DFT results

Al2 Lu1 O6 Y1 [P4/mmm, no. 123]; MACE-MPA-0 (machine-learned potential); volume of the unit cell: 100.0 Å³; number of atoms in the cell: 10; volume per atom: 10.00 Å³
lithium gallium telluride (LiGaTe2) [Pna21, no. 33]; r²SCANh; volume of the unit cell (16 atoms): 480.2 Å³
O8 Si1 Ti3 [C222, no. 21]; DFT (PBEsol); volume of the unit cell: 255.8 Å³; number of atoms in the cell: 24
Mg2 S1 Te1 [R3m, no. 160]; DFT (LDA); volume of the unit cell (hexagonal axes): 320.0 Å³; number of formula units Z: 3; volume per atom: 26.67 Å³
Al2 C2 Hf1 Ta3 [P3m1, no. 156]; MACE-MPA-0 (machine-learned potential); volume of the unit cell: 119.3 Å³; number of atoms in the cell: 8; volume per atom: 14.91 Å³
InAlAs2 [Cm]; PET-OMAD-S (machine-learned potential); volume of the unit cell: 609.6 Å³; number of formula units Z: 6
magnesium orthotellurate (Mg3TeO6) [C2/c, no. 15]; DFT (r2SCAN); volume of the unit cell (40 atoms): 459.6 Å³
Al1 Ga2 In1 N2 P2 [P2, no. 3]; DFT (PBEsol); volume of the unit cell: 130.2 Å³; number of atoms in the cell: 8; volume per atom: 16.27 Å³
Al2 O11 Si3 Sn1 [P1, no. 1]; rev-vdW-DF2; volume of the unit cell: 230.6 Å³; number of formula units Z: 1; volume per atom: 13.56 Å³
C2 Nb1 Si1 [P63mc, no. 186]; DFT (LDA); volume of the unit cell (8 atoms): 96.58 Å³
Li2Sr4Al2Ta2ON8 [P21/c]; DFT (r2SCAN); volume of the unit cell: 563.5 Å³; number of atoms in the cell: 38
As1 Ba2 Ge3 Pd4 [P-4m2, no. 115]; DFT (r2SCAN); volume of the unit cell (Z = 1): 211.9 Å³
Pb3 S1 Se4 Sn2 [Cm, no. 8]; DFT (r2SCAN); volume of the unit cell: 568.8 Å³; number of formula units Z: 2
gallium(III) phosphide (GaP); DFT (PBEsol); volume of the unit cell (Z = 4): 160.6 Å³
Ge1 O8 Si2 Sn1 [P1, no. 1]; DFT (PBE); volume of the unit cell: 211.9 Å³; number of formula units Z: 1
Ca1 La1 N3 [I41md, no. 109]; DFT (r2SCAN); volume of the unit cell (Z = 4): 301.6 Å³
Ag1 Al1 Ni1 Zr1 [P-3m1, no. 164]; BEEF-vdW; volume of the unit cell (Z = 2): 136.3 Å³
Y4Ag2AuAl [R-3m]; DFT (r2SCAN); volume of the unit cell (hexagonal axes): 567.1 Å³; number of atoms in the cell: 24
Cu2 Mg1 Sc3 [P4/mmm, no. 123]; SCAN; volume of the unit cell (Z = 1): 113.9 Å³; volume per atom: 18.99 Å³
Ta3Co3Ge2Si [P-62m]; SevenNet-l3i5 (machine-learned potential); volume of the unit cell: 125.6 Å³; number of atoms in the cell: 9
PbAs2Sb2O9 [I4/mmm]; PET-OMat-S (machine-learned potential); volume of the unit cell: 435.1 Å³; number of atoms in the cell: 28
As5 Ba8 Cl1 [I-4, no. 82]; r²SCAN+rVV10; volume of the unit cell: 972.2 Å³; number of formula units Z: 2
Ba1 Cd1 Ge1 Te4 [Ama2, no. 40]; r²SCAN+rVV10; volume of the unit cell (Z = 4): 1022 Å³
Ba2 Ni1 Si3 [P-62m, no. 189]; DFT (PBE); volume of the unit cell: 484.4 Å³; number of formula units Z: 3; volume per atom: 26.91 Å³
HfCo6Ge4Si2 [P-6m2]; DFT (PBEsol); volume of the unit cell: 160.3 Å³; number of formula units Z: 1
Cu6 S1 Se3 Tl2 [Cm, no. 8]; DFT (LDA); volume of the unit cell: 426.9 Å³; number of formula units Z: 2
V2W7 [P-3m1]; DFT (r2SCAN); volume of the unit cell (Z = 1): 137.8 Å³
nickel disilicide (NiSi2) [Fm-3m, no. 225]; DFT (PBEsol); volume of the unit cell: 157.5 Å³; number of formula units Z: 4; volume per atom: 13.13 Å³
ZnSiH6 [Imma]; DFT (PBE); volume of the unit cell (32 atoms): 380.5 Å³
Br2 In1 Na1 [R-3m, no. 166]; r²SCAN+rVV10; volume of the unit cell (hexagonal axes): 362.2 Å³; number of formula units Z: 3; volume per atom: 30.18 Å³
O4 Ti1 V1 [I41md, no. 109]; MACE-MPA-0 (machine-learned potential); volume of the unit cell: 252.8 Å³; number of atoms in the cell: 24; volume per atom: 10.53 Å³
C2 Ir1 La1 [P41, no. 76]; DFT (PBE); volume of the unit cell (16 atoms): 245.1 Å³